| Formula | Space group | System | Theory | Remark | Result |
|---|---|---|---|---|---|
| C16H17BrN2O4 | No. 2 | - | r2SCAN+rVV10 | - | energy spacing of the two uppermost valence bands 0.06 eV |
| La2AgC2 | C2/c | - | r²SCAN | - | hyperbolic window width 0.00 eV; mean imaginary part of the interband dielectric function from 800 to 2500 nm 21 |
| Y2Hg2In | No. 127 | - | PET-OMAD-S (machine-learned potential) | - | bulk modulus K 67 GPa |
| Ra2CrNpO6 | Fm-3m | - | HSE | - | calculated direct band gap 3.07 eV |
| LaGaSb2 | C2221 | - | r2SCAN+rVV10 | - | electronic density of states at the Fermi level N(EF) 0.22 per eV per atom |
| NaLi2MoF6 | No. 148 | +1.5% uniaxial strain parallel to [0001] | DFT-LDA | - | magnetic moment 0.30 μB/atom |
| KLuMo2O8 | No. 164 | - | r²SCAN | - | electron eff. mass (ab plane) 1.3 m₀; electron effective mass along c 9.8 m₀ |
| Mg3Si2O5(OH)4 | No. 185 | - | r2SCAN+rVV10 | - | density of states effective mass for electrons 0.52 m₀; 300 K effective density of conduction-band states NC 9.3e+18 cm⁻³; energy offset of the second conduction band from the first 0.39 eV; hole effective mass 4.2 m₀; density of states effective mass of holes 10 m₀; effective density of states in the valence band at 300 K 7.9e+20 cm⁻³ |
| dolomite-type BaTi(BO3)2 | R-3 | F on O's site | r2SCAN with HSE06 band edges | further charges may be stable; The perfect crystal gains by a distortion that a defect or a carrier set off in another calculation, so it is probably unstable at 0 K, and these numbers are for the undistorted form | no-phonon line energy for hole trapping by the defect in charge state 0 3.23 eV; relaxation energy for hole capture in charge state 0 1.07 eV; average phonon energy ⟨ħω⟩ for hole trapping at a defect of charge 0 99 meV; classical barrier for nonradiative hole capture in charge state 0 1.09 eV; vertical emission energy for radiative hole capture by the 0 state 2.16 eV; emission FWHM at 300 K for hole capture in charge state 0 0.78 eV |
| TbCo4B | P6/mmm | - | r²SCAN | - | μ_B (excl. 4f moments) -0.08 μ_B |
| LiO2 | No. 61 | - | r²SCAN | - | shortest O–O bond length 1.33 Å; distance between the nearest lithium and oxygen atoms 2.04 Å |
| PdF3 | R-3c | - | r²SCAN | has imaginary modes; may be too low, without LO-TO splitting | maximum phonon wavenumber 526 cm⁻¹ |